| formula | space group | system | theory | result |
|---|---|---|---|---|
| Sb0.5Bi1.5Se3 | No. 62 | chemically disordered alloy | HSE06 hybrid DFT | gaps to the conduction edge at other points (near k = (0, 0.14, 0)) 1.57 eV; gaps to the conduction edge at other points (near k = (0.27, 0.29, 0)) 1.60 eV; gaps to the conduction edge at other points (zone-boundary point k = (0.5, 0, 0)) 1.81 eV |
| Zn0.5Cd0.5TiO3 | No. 148 | chemically disordered alloy | HSE06 hybrid DFT | gaps to the conduction edge at other points (near k = (0.09, 0.39, 0.33)) 4.81 eV; gaps to the conduction edge at other points (near k = (0.13, 0.11, 0.35)) 4.92 eV; gaps to the conduction edge at other points (Γ) 5.04 eV; gaps to the conduction edge at other points (near k = (0, 0, 0.52)) 5.07 eV |